Q: What does r2SCAN+rVV10 give for a hexagonal NbN(10-10)/monoclinic TiO(20-1) junction?
A: The work of separation is 4.09 J/m², the shortest distance across is 1.99 Å and the contact potential is 2.68 eV.

Q: What does r2SCAN+rVV10 give for Pd(111) in contact with LiYF<sub>4</sub>(112) (scheelite structure) (remark: this method failed a lab check: a work of adhesion's change between two substrates)?
A: The work of separation is 0.55 J/m², the work of adhesion (at most twice the metal's surface energy) is 0.55 J/m² and the contact angle is 135 degrees.

Task: estimate the r2SCAN+rVV10 result for a face-centered cubic Ag(110)/orthorhombic CaSnO<sub>3</sub>(100) junction, lattice match 3 (remark: this method failed a lab check: work of separation).
Answer: work of separation 1.14 J/m²

Task: estimate the r2SCAN+rVV10 result for R-3m AgInO2(01-12) on Pnma GaO2H(100).
Answer: work of separation 0.694 J/m², shortest distance across 1.45 Å and interface dipole -0.585 eV

Task: estimate the r2SCAN+rVV10 result for a cubic TiN(100)/delafossite PtCoO<sub>2</sub>(11-20) junction.
Answer: work of separation 2.36 J/m², shortest distance across 1.93 Å and contact potential -2.03 eV

Q: What does r2SCAN+rVV10 give for a cubic ScAuSn(100)/anti-K2NiF4-type Ca<sub>4</sub>Bi<sub>2</sub>O(001) junction?
A: The work of separation is 1.40 J/m², the shortest distance across is 3.06 Å and the interface dipole is 1.38 eV.

Task: estimate the r2SCAN+rVV10 result for an orthorhombic Nb<sub>2</sub>B<sub>3</sub>(010)/rhombohedral B(01-12) junction (remark: this method failed a lab check: work of separation).
Answer: work of separation 4.03 J/m²

Q: What does r2SCAN+rVV10 give for a kesterite-type Cu<sub>2</sub>ZnSnS<sub>4</sub>(100)/hexagonal ZnO(11-20) junction?
A: The work of separation is 0.702 J/m², the shortest distance across is 1.74 Å and the interface dipole is 0.363 eV.

Task: estimate the r2SCAN+rVV10 result for a hexagonal Nb<sub>2</sub>AlC(0001)/hexagonal Ba<sub>4</sub>Ta<sub>2</sub>O<sub>9</sub>(0001) junction (remark: this method failed a lab check: work of separation).
Answer: work of separation 0.286 J/m²

Task: estimate the r2SCAN+rVV10 result for a cubic TaC(100)/hexagonal La(0001) junction.
Answer: work of separation 2.57 J/m², shortest distance across 2.59 Å and contact potential 0.32 eV

Q: What does r2SCAN+rVV10 give for I41/amd Sn(110) on I4/mmm MoSi2(101)?
A: The work of separation is 2.07 J/m², the shortest distance across is 2.78 Å and the contact potential is -0.586 eV.

Q: What does r2SCAN+rVV10 give for Fm-3m RbH(110) on Cmcm Al2TiO5(010)?
A: The work of separation is 0.869 J/m², the shortest distance across is 1.67 Å and the interface dipole is -2.07 eV.

Q: What does r2SCAN+rVV10 give for a chalcopyrite MgGeAs<sub>2</sub>(110)/cubic AlAs(110) junction?
A: The work of separation is 1.70 J/m², the shortest distance across is 2.41 Å and the interface dipole is -0.20 eV.

Q: What does r2SCAN+rVV10 give for Fd-3m LiZn(100) on I-42m V3S(110)?
A: The work of separation is 1.94 J/m², the shortest distance across is 2.38 Å and the contact potential is -0.23 eV.

Task: estimate the r2SCAN+rVV10 result for an orthorhombic LiC(112)/orthorhombic Sr<sub>2</sub>PdO<sub>3</sub>(001) junction.
Answer: work of separation 0.73 J/m², shortest distance across 1.89 Å and interface dipole 1.24 eV

Task: estimate the r2SCAN+rVV10 result for a hexagonal Ti(0001)/trigonal Pr<sub>2</sub>O<sub>3</sub>(0001) junction (remark: this method failed a lab check: work of separation).
Answer: work of separation 2.33 J/m²

Task: estimate the r2SCAN+rVV10 result for a tetragonal Zr<sub>2</sub>Si(101)/TiO<sub>2</sub>(110) [P4<sub>2</sub>/mnm] junction (remark: this method failed a lab check: work of separation).
Answer: work of separation 2.43 J/m²

Q: What does r2SCAN+rVV10 give for a cubic NiAl(110)/monoclinic Sb<sub>2</sub>AsS<sub>2</sub>(20-1) junction (remark: this method failed a lab check: work of separation)?
A: The work of separation is 0.79 J/m².

Q: What does r2SCAN+rVV10 give for a tetragonal InGaSb<sub>2</sub>(001) [zincblende (100)]/tetragonal K<sub>2</sub>HgO<sub>2</sub>(001) junction?
A: The work of separation is 0.51 J/m², the shortest distance across is 2.19 Å and the interface dipole is 3.04 eV.

Task: estimate the r2SCAN+rVV10 result for Cm AlGa3N4(010) [wurtzite (11-20)] on Cm ScAl3N4(010) [wurtzite (11-20)].
Answer: work of separation 4.45 J/m², shortest distance across 1.87 Å and interface dipole 1.19 eV

Q: What does r2SCAN+rVV10 give for a hexagonal SrAg<sub>5</sub>(0001)/cubic BAs(111)B junction (remark: this method failed a lab check: work of separation)?
A: The work of separation is 1.70 J/m².

In the lab, Co on C (graphite) shows a work of adhesion of 3.2 J/m² (1773 K, liquid metal, not carbon-saturated, wetting angle).
Q: What does r2SCAN+rVV10 give for Co(0001) in contact with C(0001) (graphite structure) (remark: this method failed its lab check)?
A: The work of separation is 0.50 J/m², the work of adhesion (at most twice the metal's surface energy) is 0.50 J/m² and the contact angle is 144 degrees.

Q: What does r2SCAN+rVV10 give for an α-Al(100)/monoclinic NbAs<sub>2</sub>(20-1) junction?
A: The work of separation is 1.89 J/m², the shortest distance across is 2.42 Å and the contact potential is -0.777 eV.

Task: estimate the r2SCAN+rVV10 result for Fm-3m Pt(100) on P4/nmm BiOBr(001) (remark: this method failed a lab check: work of separation).
Answer: work of separation 0.687 J/m²

Task: estimate the r2SCAN+rVV10 result for a tetragonal TiAl(110)/tetragonal HgCdTe<sub>2</sub>(001) [zincblende (100)] junction (remark: this method failed a lab check: work of separation).
Answer: work of separation 1.40 J/m²

Task: estimate the r2SCAN+rVV10 result for Pnnm RuP2(010) on P63/mmc WSe2(0001).
Answer: work of separation 0.391 J/m², shortest distance across 3.32 Å and interface dipole 0.227 eV

Q: What does r2SCAN+rVV10 give for P-6m2 MoP(10-11) on F-43m VFeSb(110) (remark: this method failed a lab check: work of separation)?
A: The work of separation is 3.50 J/m².

Q: What does r2SCAN+rVV10 give for Pt(001) in contact with BaO(110) (rock salt structure) (remark: this method failed a lab check: a work of adhesion's change between two substrates)?
A: The work of separation is 1.63 J/m², the work of adhesion (at most twice the metal's surface energy) is 1.63 J/m² and the contact angle is 110 degrees.

Task: estimate the r2SCAN+rVV10 result for P6/mmm ZrB2(0001) on P21 Te2O5(001) (remark: this method failed a lab check: work of separation).
Answer: work of separation 3.79 J/m²

Q: What does r2SCAN+rVV10 give for a WC-type ZrTe(10-10)/cubic BeS(110) junction (remark: this method failed a lab check: work of separation)?
A: The work of separation is 0.22 J/m².

Task: estimate the r2SCAN+rVV10 result for a cubic Mo<sub>3</sub>Ge(100)/NaCl-type GdSb(100) junction.
Answer: work of separation 2.00 J/m², shortest distance across 2.61 Å and contact potential -0.0325 eV

Q: What does r2SCAN+rVV10 give for I41/a SrWO4(001) on I-42m NiSi3P4(100)?
A: The work of separation is 0.35 J/m², the shortest distance across is 2.99 Å and the interface dipole is 0.35 eV.